Simulation summary

Calculations on CaRh2Ga2 [Fddd] with DFT-r2SCAN yield a conventional cell volume (40 atoms) of 767.2 Å³.
With r2SCAN+rVV10, we obtain for CaAuAlF10 [P3] a conventional cell volume of 218.5 Å³ and a number of formula units Z of 1.